DFT results

Crystal, System, Method, Density of states within about 0.4 eV of the Fermi level [states/eV per atom]
lacunar spinel GaNb4S8, "neutral niobium vacancy defect, supercell size: 26 atoms", PBEsol, 0.473